triclinic Al11O15N (P1), interstitial H atom (H_i), in the growth that favours it most / r2SCAN with HSE06 band edges (remark: further charges may be stable) / energy of formation for net charge +1 with the electron chemical potential at the VBM -2.02 eV / energy of formation for net charge -1 with the electron chemical potential at the VBM 6.48 eV
Ba3ZnON2 (P4/mmm), C on N's site, in the growth that favours it most / r2SCAN with HSE06 band edges / energy of formation for net charge +1 with the electron chemical potential at the VBM 2.92 eV / energy of formation for net charge 0 with the electron chemical potential at the VBM 3.48 eV / energy of formation for net charge -1 with the electron chemical potential at the VBM 4.30 eV
orthorhombic Ca3InP3 (Pnma), Ca-site vacancy (V_Ca), site 4c at 0.27 0.25 0.29, in the growth that favours it most / r2SCAN with HSE06 band edges (remark: further charges may be stable) / energy of formation for net charge +2 with the electron chemical potential at the VBM 2.14 eV / energy of formation for net charge 0 with the electron chemical potential at the VBM 2.56 eV / energy of formation for net charge -1 with the electron chemical potential at the VBM 2.72 eV / energy of formation for net charge -2 with the electron chemical potential at the VBM 3.19 eV
monoclinic BiTeO4 (C2), O-site vacancy (V_O), site 4c at 0.1 0.3 0.36, in the growth that favours it most / r2SCAN with HSE06 band edges (remark: further charges may be stable) / energy of formation for net charge +2 with the electron chemical potential at the VBM -2.34 eV / energy of formation for net charge +1 with the electron chemical potential at the VBM -0.58 eV / energy of formation for net charge 0 with the electron chemical potential at the VBM 0.83 eV